Calculated properties

| formula | symmetry | functional | result |
|---|---|---|---|
| TaBeAl | P63/mmc, no. 194 | DFT-r2SCAN | cell volume (Z = 2) 82.32 Å³ |
| TaP | P-6m2, no. 187 | DFT-PBEsol | conventional cell volume 31.00 Å³; number of formula units Z 1 |
| cubic perovskite RbCdF3 | - | PBE0 | unit cell volume (5 atoms) 87.70 Å³ |
| thiospinel CuTi2S4 | - | SevenNet-0 (machine-learned potential) | conventional cell volume 1007 Å³; number of formula units Z 8; volume per atom 17.98 Å³ |
| BeZnSi2Sb4 | I-4, no. 82 | PET-OMat-S (machine-learned potential) | volume of the unit cell 425.9 Å³; number of formula units Z 2; volume per atom 26.62 Å³ |
| In5P2As2Sb | Cm | DFT-PBEsol | volume of the unit cell (20 atoms) 563.3 Å³; volume per atom 28.16 Å³ |
| CdBe3Te4 | I-42m | vdW-DF2 | unit cell volume 438.8 Å³; number of formula units Z 2 |
| CuAlTe2 | I-42d, no. 122 | SOGGA | unit cell volume (Z = 4) 425.5 Å³ |
| ThRh2Ge2 | I4/mmm, no. 139 | DFT-r2SCAN | cell volume (10 atoms) 181.1 Å³ |
| pyrochlore Yb2Ti2O7 | - | r²SCANh | unit cell volume (88 atoms) 997.0 Å³ |
| ZnSn3O4 | P4mm | r²SCAN+rVV10 | volume of the conventional unit cell (8 atoms) 136.3 Å³ |
| In2O3 | P-3m1 | DFT-HSE06 | volume of the unit cell 62.00 Å³; number of atoms in the cell 5 |